Within rVV10, Nb1 S4 Se2 Sn2 [No. 12] is found to have a unit cell volume of 433.2 Å³ and a number of atoms in the cell of 18. Within DFT (PBE), palladium [No. 225] is found to have a unit cell volume of 61.18 Å³ and a number of atoms in the cell of 4. Within PET-MAD-S 1.6 (machine-learned potential), As1 Ga2 N1 [No. 160] is found to have a unit cell volume (hexagonal axes) of 200.5 Å³ and a number of atoms in the cell of 12. K1 O5 Ru1 Sr2 [No. 71] was studied in DFT (r2SCAN) (remark: not the ground state), where its unit cell volume (Z = 2) equals 273.4 Å³ and its volume per atom equals 15.19 Å³. Cs1 F6 Fe1 Ga1 [No. 149] was studied in PET-OMat-S (machine-learned potential), where its unit cell volume (9 atoms) equals 169.1 Å³. Within DFT (r2SCAN), Eu2Lu4Zn3Al3 [I4/mmm] is found to have a unit cell volume (Z = 2) of 549.6 Å³. Within DFT (r2SCAN), ordered W₀.₄Mo₀.₆ [No. 139] is found to have a unit cell volume of 157.4 Å³ and a number of atoms in the cell of 10. Within r²SCANh, Nb1 P1 Rh1 [No. 62] is found to have a unit cell volume (12 atoms) of 168.5 Å³. Within DFT (r2SCAN), Na2 Ni1 O5 Sc2 [No. 160] is found to have a unit cell volume (hexagonal axes) of 335.1 Å³, a number of formula units Z of 3 and a volume per atom of 11.17 Å³. Within rev-vdW-DF2, GaInNSb [R3m] is found to have a unit cell volume (hexagonal axes, Z = 3) of 242.1 Å³. indium oxybromide [No. 129] was studied in r²SCAN+rVV10, where its unit cell volume equals 145.6 Å³ and its number of formula units Z equals 2. Within DFT (PBEsol), In1 Mn1 Ti2 [No. 123] is found to have a unit cell volume (Z = 1) of 62.58 Å³. BrI [P63/mmc] was studied in r²SCAN+D3(BJ), where its unit cell volume (4 atoms) equals 194.2 Å³. In1 La1 Sc1 Zn1 [No. 131] was studied in DFT (PBEsol), where its unit cell volume equals 194.0 Å³ and its number of formula units Z equals 2. Within DFT (r2SCAN), barium polonide [No. 225] is found to have a unit cell volume (8 atoms) of 373.4 Å³. Ba2 Ge1 O6 Ti1 [No. 225] was studied in DFT (r2SCAN), where its unit cell volume (Z = 4) equals 493.2 Å³ and its volume per atom equals 12.33 Å³.